Simulation summary

## MnPdAs (space group Pnma)
r2SCAN meta-GGA results
K0: 116 GPa

## anti-K2NiF4-type Ca₄Bi₂O(001) grown on trigonal silica(01-11)
r²SCAN+rVV10 results
work of separation per unit area: 0.708 J/m²
minimum distance across the interface d_min: 2.10 Å
interfacial dipole energy: -0.275 eV